Simulation summary

## Bi4Sb3Te [Pm, no. 6], (1 0 0) surface plane
RPBE results
remark: relaxed again to a volume 9% larger than its try's
adsorption energy of CO by RPBE: -0.01 eV